Computed values

LaScTeO6 (P-31c) by r²SCAN => bulk elastic modulus 134 GPa
Ba4Sb3AsO14 (C2/m) by SevenNet-l3i5 (machine-learned potential) => bulk elastic modulus 119 GPa
PrAlO3 (R-3c) by BEEF-vdW => bulk elastic modulus 184 GPa
V8GaC4 (C2/m) by LDA => bulk elastic modulus 228 GPa
titanium dioxide (C2/m) by r²SCAN => bulk elastic modulus 106 GPa [observed: TiO2 (rutile, P42/mnm): bulk modulus 209 GPa (from high-pressure experiments)]
LaPd6Ag (P4/mmm) by r²SCAN => bulk elastic modulus 133 GPa
BaBi2O6 (P-31m) by r²SCAN => bulk elastic modulus 77 GPa
BaCo2N2 (I4/mcm) by r²SCAN => bulk elastic modulus 88 GPa
Ca8P5Se (I-4) by r²SCAN => bulk elastic modulus 52 GPa
Yb(CH3ON)2(HCO2)3 (C2) by r²SCAN => bulk elastic modulus 40 GPa
NiPt (R-3m) by r²SCAN => bulk elastic modulus 222 GPa
InGa4Sb5 (Imm2) by MACE-MPA-0+D3(BJ) (machine-learned potential) => bulk elastic modulus 52 GPa
RbLiBeTe2 (Cmme) by r2SCAN+rVV10 => bulk elastic modulus 23 GPa
BiPoBr (P3m1) by r2SCAN+rVV10 => bulk elastic modulus 25 GPa
Ti2P (Pnma) by r²SCAN => bulk elastic modulus 163 GPa
LiCa5Cd5Sn (Imm2) by MACE-MPA-0 (machine-learned potential) => bulk elastic modulus 27 GPa
SrIrSbO6 (P-31c) by r²SCAN => bulk elastic modulus 102 GPa
SrCa3Sn4O12 (Pm) by r2SCAN+rVV10 => bulk elastic modulus 169 GPa
BaSrAu2Ga2 (P-3m1) by r²SCAN => bulk elastic modulus 50 GPa
Hf4NbN4 (I4/m) by PBEsol => bulk elastic modulus 256 GPa
TlBi (P21/m) by r²SCAN => bulk elastic modulus 27 GPa
CaCdGe (P4/nmm) by PET-OMat-S (machine-learned potential) => bulk elastic modulus 46 GPa
Ru2PdPt8 (C2/m) by r²SCAN => bulk elastic modulus 263 GPa
AuSiP (R3m) by r²SCAN => bulk elastic modulus 88 GPa